DFT results

compound, symmetry, system, theory, result
wurtzite GaN, P63mc, "Tm on Ga's site, in the growth that favours it most", r²SCAN with HSE06 band edges, formation energy with Fermi level in mid gap 1.52 eV
ZnAuTe2, "I-42d, no. 122", -, r²SCAN+rVV10, states at Fermi level with spin-orbit coupling 0.62 per eV per atom
MgNi2Ge, "P63/mmc, no. 194", -, DFT (r2SCAN), mean Bader basin volume (Mg) 5.6 Å³; mean Bader basin volume (Ni) 15.8 Å³; mean Bader basin volume (Ge) 17.6 Å³
Rh3Tl2S2, "R-3m, no. 166", -, DFT (r2SCAN), nearest neighbours (Rh–S) 2.29 Å; nearest neighbours (Rh–Tl) 2.84 Å
Sc2SiTe, R-3m, -, "the bands' velocities (r²SCAN, with PBEsol's spin-orbit correction)", plasma energy in r2SCAN 2.34 eV
eulytite-type bismuth germanate (110)/cubic cadmium sulfide (110) heterojunction, -, -, r²SCAN+rVV10 with HSE06 band edges, valence offset (film less substrate) -0.82 eV
D019 Co3Pt(0001) slab, "P63/mmc, no. 194", Co3Pt termination above Co3Pt, DFT (r2SCAN), tensile surface stress averaged over directions 2.6 N/m
O3-NaScO2, -, -, DFT (r2SCAN), density 3.56 g/cm³; cohesive energy 5.81 eV/atom